First-principles data

Q: What does r2SCAN give for Na$_{2}$BiSb in Fm$\bar{3}$m?
A: The cell volume V (Z = 4) is 429.6 Å³ and the volume per atom is 26.85 Å³.

Q: What does r2SCAN give for NbHg in P4/nmm?
A: The cell volume V is 77.76 Å³ and the number of atoms in the cell is 4.

Task: estimate the r2SCAN result for Au3Sb in I4/mmm.
Answer: unit cell volume 155.5 Å³ and number of atoms in the cell 8

Q: What does r2SCAN give for SrMg$_{2}$Sb$_{2}$ in I4/mmm?
A: The volume of the unit cell is 294.8 Å³, the number of atoms in the cell is 10 and the volume per atom is 29.48 Å³.

Task: estimate the MACE-MPA-0 (machine-learned potential) result for BaGeAs$_{2}$O$_{8}$ in C2/m.
Answer: unit cell volume 357.2 Å³ and number of atoms in the cell 24

Task: estimate the LDA result for Co$_{2}$Ag$_{3}$Al in P2/m.
Answer: volume of the conventional unit cell (6 atoms) 81.68 Å³ and volume per atom 13.61 Å³

Q: What does LDA give for Sn$_{4}$S$_{5}$Se$_{3}$ in P3m1?
A: The unit cell volume is 273.1 Å³ and the number of formula units Z is 1.

Q: What does PBE give for BiInS$_{3}$ in Pnma?
A: The cell volume (20 atoms) is 506.0 Å³.

Q: What does LDA give for Na$_{2}$PdH$_{6}$ in Fm$\bar{3}$m?
A: The cell volume V is 356.5 Å³ and the number of formula units Z is 4.

Q: What does r2SCAN+rVV10 give for LaBi$_{3}$Ti$_{3}$O$_{12}$ in Pc?
A: The unit-cell volume (Z = 2) is 478.8 Å³.

Q: What does r2SCAN give for MgGa2GeN4 in I-42m?
A: The volume of the unit cell (16 atoms) is 184.5 Å³.

Task: estimate the PBEsol result for Mn$_{2}$NiSi in I$\bar{4}$m2 (remark: doubtful).
Answer: unit cell volume 86.54 Å³ and number of formula units Z 2

Task: estimate the PET-MAD-S 1.6 (machine-learned potential) result for CaCu4As2 in P42/mnm.
Answer: unit cell volume 216.6 Å³ and number of formula units Z 2

Q: What does MACE-MPA-0 (machine-learned potential) give for GaBiSe2 in R-3m?
A: The unit cell volume (hexagonal axes, 12 atoms) is 330.2 Å³ and the volume per atom is 27.52 Å³.

Task: estimate the MEAM (force field) result for Mn3Co5 in Pmm2.
Answer: volume of the unit cell 90.44 Å³ and number of formula units Z 1

Q: What does r2SCAN give for In4Ga5Sn in P4/nmm?
A: The unit-cell volume is 461.4 Å³, the number of atoms in the cell is 20 and the volume per atom is 23.07 Å³.

Q: What does non-SCC DFTB+LJ (tight binding) give for BC8 C?
A: The conventional cell volume (16 atoms) is 93.96 Å³.

Task: estimate the r2SCAN result for MoAs in P$\bar{6}$m2.
Answer: conventional cell volume (Z = 1) 32.35 Å³

Task: estimate the PBEsol result for Pt$_{6}$FeCo$_{5}$ in Immm.
Answer: cell volume V 316.4 Å³, number of atoms in the cell 24 and volume per atom 13.18 Å³

Q: What does SevenNet-0 (machine-learned potential) give for Li2NaNbSe4 in I-42m?
A: The cell volume is 391.7 Å³, the number of formula units Z is 2 and the volume per atom is 24.48 Å³.

Q: What does LDA give for Sr$_{2}$HfSnO$_{6}$ in P4/mmm?
A: The unit cell volume is 132.5 Å³, the number of atoms in the cell is 10 and the volume per atom is 13.25 Å³.

Task: estimate the PBEsol result for In$_{4}$P$_{3}$Bi in I$\bar{4}$2m.
Answer: conventional cell volume (16 atoms) 448.7 Å³ and volume per atom 28.04 Å³

Task: estimate the r2SCAN result for Pt$_{2}$Al$_{3}$Ge in Pnma.
Answer: unit cell volume 411.6 Å³ and number of atoms in the cell 24

Task: estimate the PBEsol result for BaGeCO in P3m1.
Answer: volume of the conventional unit cell (Z = 1) 79.95 Å³

Q: What does LC-ωPBE give for In$_{6}$NP$_{4}$As in P3m1?
A: The unit cell volume is 277.4 Å³, the number of atoms in the cell is 12 and the volume per atom is 23.12 Å³.

Task: estimate the r2SCAN result for MgGe$_{2}$S$_{2}$Se in Immm.
Answer: volume of the unit cell (Z = 2) 241.1 Å³

Q: What does r2SCAN give for Al$_{4}$Ti$_{3}$O$_{12}$ in R$\bar{3}$?
A: The unit cell volume (hexagonal axes) is 532.6 Å³ and the number of formula units Z is 3.

Task: estimate the r2SCAN result for ScBO$_{3}$ in R32.
Answer: volume of the conventional unit cell (hexagonal axes) 152.8 Å³ and number of formula units Z 3

Q: What does r2SCAN+rVV10 give for C$_{16}$H$_{26}$Cl$_{2}$N$_{4}$O$_{4}$Pt in P$\bar{1}$?
A: The cell volume is 477.0 Å³ and the number of atoms in the cell is 53.

Q: What does HSE06 give for Ag6SeO6 in R-3 (remark: doubtful: it relaxed to a cell whose proportions differ from the given one's by over 8%)?
A: The conventional cell volume (hexagonal axes) is 551.5 Å³ and the number of atoms in the cell is 39.

Task: estimate the PET-MAD-S 1.6+D3(BJ) (machine-learned potential) result for Sr2ZrTiO6 in I4/m.
Answer: unit cell volume 255.1 Å³ and number of formula units Z 2

Task: estimate the r2SCAN result for LaYCo$_{4}$B$_{4}$ in P4/mmm.
Answer: cell volume 124.6 Å³ and number of atoms in the cell 10